Simulation summary

1. Mg5Zn2O7 in C2/m: HSE06 hybrid DFT volume of the conventional unit cell 263.8 Å³, number of atoms in the cell 28, volume per atom 9.420 Å³
2. orthorhombic InAgS2: r²SCAN+rVV10 volume of the conventional unit cell (Z = 4) 388.3 Å³
3. Zn2Hg2S3Se in P3m1: PET-OMat-S (machine-learned potential) volume of the conventional unit cell 194.8 Å³, number of formula units Z 1
4. GaPd2SrAs in P4/nmm: r2SCAN meta-GGA volume of the conventional unit cell 197.6 Å³, number of formula units Z 2, volume per atom 19.76 Å³
5. ZnIr6Ta in Fm-3m: DFT (PBE) volume of the conventional unit cell (32 atoms) 473.6 Å³
6. 3R-ZrCl2: BEEF-vdW volume of the conventional unit cell (hexagonal axes) 207.4 Å³, number of formula units Z 3
7. Zr2N2Po in P4_2/nmc: r²SCANh volume of the conventional unit cell 202.0 Å³, number of formula units Z 2, volume per atom 20.20 Å³
8. MnMgBr6 in P-1: r2SCAN meta-GGA volume of the conventional unit cell 210.1 Å³, number of formula units Z 1
9. Au2PtLa in C2/c: r²SCAN+rVV10 volume of the conventional unit cell (Z = 4) 340.5 Å³
10. Mn2SeTe in P3m1: DFT (PBEsol) (remark: not the ground state) volume of the conventional unit cell 109.6 Å³, number of formula units Z 1, volume per atom 27.40 Å³
11. Cu3InO2 in Pmma: DFT (PBEsol) volume of the conventional unit cell 182.4 Å³, number of formula units Z 2
12. SmZn3P3 in P63/mmc: r2SCAN meta-GGA volume of the conventional unit cell (14 atoms) 276.1 Å³
13. Ca2SCl2 in R-3m: MACE-MPA-0+D3(BJ) (machine-learned potential) volume of the conventional unit cell (hexagonal axes, Z = 3) 381.3 Å³
14. AgPtCl6 in C2/c: r²SCAN+rVV10 volume of the conventional unit cell 766.4 Å³, number of atoms in the cell 32
15. Nb3Ti2N5 in R-3m: DFT (PBE) volume of the conventional unit cell (hexagonal axes, Z = 3) 309.5 Å³, volume per atom 10.32 Å³
16. AlNi2Y2 in Immm: r2SCAN meta-GGA volume of the conventional unit cell 186.9 Å³, number of atoms in the cell 10
17. Al4MgSr in P6/mmm: r2SCAN meta-GGA volume of the conventional unit cell 134.3 Å³, number of formula units Z 1
18. Al2Ga3InP6 in Pmm2: DFT (PBEsol) volume of the conventional unit cell (Z = 1) 252.5 Å³, volume per atom 21.04 Å³
19. CuBaPS4 in I-4: PET-OMat-S (machine-learned potential) volume of the conventional unit cell (Z = 2) 376.3 Å³
20. Al6P3As2Sb in P3m1: PET-OMAD-S (machine-learned potential) volume of the conventional unit cell 270.3 Å³, number of atoms in the cell 12
21. Zn4PbTe2Se3 in Cm: DFT (PBEsol) volume of the conventional unit cell 533.8 Å³, number of formula units Z 2
22. NiRu2Y3 in P4/mmm: r2SCAN meta-GGA volume of the conventional unit cell 116.4 Å³, number of formula units Z 1
23. Pd5Co in R32: SevenNet-0 (machine-learned potential) volume of the conventional unit cell (hexagonal axes) 267.5 Å³, number of atoms in the cell 18, volume per atom 14.86 Å³
24. d-type CuKF3: r²SCAN+U volume of the conventional unit cell 133.2 Å³, number of atoms in the cell 10